First-principles data

As3 In2 S6 Zr6 in P6₃/m, hexagonal | r2SCAN | unit cell volume: 785.4 Å³ | number of formula units Z: 2
Al1 Li4 Mg2 Si1 in P3m1, trigonal | r2SCAN | unit cell volume (8 atoms): 147.1 Å³
In2 N5 Sc2 Y1 in Cm, monoclinic | r2SCAN | unit cell volume: 251.0 Å³ | number of atoms in the cell: 20
dolomite CaMg(CO3)2 in R-3 | rVV10 | unit cell volume (hexagonal axes, Z = 3): 324.6 Å³ | volume per atom: 10.82 Å³
Al4 Ba1 La1 in F4̄3m, cubic | r2SCAN | unit cell volume (Z = 4): 569.5 Å³
As1 S6 Ta1 V2 in Cm, monoclinic | PBE+D3(BJ) | unit cell volume: 372.5 Å³ | number of atoms in the cell: 20
P4 Pd1 Si3 in I4̄2m, tetragonal | r2SCAN | unit cell volume (16 atoms): 292.2 Å³
F7 Ti2 Tl1 in I4/mmm, tetragonal | r2SCAN | unit cell volume (20 atoms): 267.2 Å³ | volume per atom: 13.36 Å³
Ge3 La1 Pt1 in I4mm, tetragonal | r2SCAN | unit cell volume (10 atoms): 203.1 Å³ | volume per atom: 20.31 Å³
S1 Sb1 in P3̄m1, trigonal | SevenNet-l3i5+D3(BJ) (machine-learned potential) | unit cell volume: 291.6 Å³ | number of atoms in the cell: 12
Se1 Sn1 Zn1 in P3m1, trigonal | PBEsol | unit cell volume: 65.30 Å³ | number of formula units Z: 1
Co16 Pt13 in I4̄3m, cubic | r2SCAN | unit cell volume (Z = 2): 763.9 Å³
O2 Ti1 in P4₂/nmc, tetragonal | MACE-MPA-0+D3(BJ) (machine-learned potential) | unit cell volume (Z = 2): 59.91 Å³
Al1 H1 Rb1 Sb1 in P3m1, trigonal | r2SCAN | unit cell volume (Z = 1): 107.4 Å³ | volume per atom: 26.84 Å³
C1 Ca1 Co10 Ga3 in Fmm2, orthorhombic | PBE | unit cell volume (120 atoms): 1522 Å³
As2 Ge3 P1 in C2/m, monoclinic | HSE06 | unit cell volume: 607.7 Å³ | number of formula units Z: 4
Bi2 Ni1 in Pa3̄, cubic | PBEsol | unit cell volume (Z = 4): 271.7 Å³
Pb2 Se3 in R3̄m, rhombohedral | LDA | unit cell volume (hexagonal axes, 15 atoms): 383.4 Å³
Na2 Ni4 O7 Zn2 in P4₂nm, tetragonal | PBE+U | unit cell volume (Z = 2): 356.4 Å³
In2CuVS4 in Amm2 | LDA | unit cell volume: 343.8 Å³ | number of atoms in the cell: 16
B2 N1 P1 in P6̄m2, hexagonal | LDA | unit cell volume (4 atoms): 47.05 Å³
Mn4 Nb1 Ti1 in P3̄m1, trigonal | HSE06 | unit cell volume: 148.9 Å³ | number of formula units Z: 2
Au5 Ge1 in P1̄, triclinic | r2SCAN | unit cell volume (Z = 1): 106.0 Å³
Ir2 O8 Ti1 W1 in Pm, monoclinic | PBE | unit cell volume (12 atoms): 133.6 Å³
Al2 Ba1 Ir2 in P4/nmm, tetragonal | r2SCAN | unit cell volume: 201.1 Å³ | number of formula units Z: 2
Fr1 Hg1 Li1 Se1 Te1 in C222₁, orthorhombic | mBEEF | unit cell volume: 660.8 Å³ | number of atoms in the cell: 20 | volume per atom: 33.04 Å³
In3 N4 Y1 in Pm3̄m, cubic | LDA | unit cell volume: 103.1 Å³ | number of atoms in the cell: 8
Au1 N1 S1 Si1 in Pbca, orthorhombic | r2SCAN+rVV10 | unit cell volume: 513.9 Å³ | number of atoms in the cell: 32
Hf1 N4 Ti1 Zn2 in Cc, monoclinic | PBEsol | unit cell volume: 359.7 Å³ | number of formula units Z: 4
Mo1 N3 Ta1 W1 in Amm2, orthorhombic | PET-MAD-S 1.6 (machine-learned potential) | unit cell volume: 124.0 Å³ | number of formula units Z: 2
Al3 Mn1 Ti12 in P6̄m2, hexagonal | r2SCAN | unit cell volume (Z = 1): 265.1 Å³
Ag2 Au1 in Fm3̄m, cubic | PBEsol | unit cell volume (12 atoms): 244.0 Å³ | volume per atom: 20.34 Å³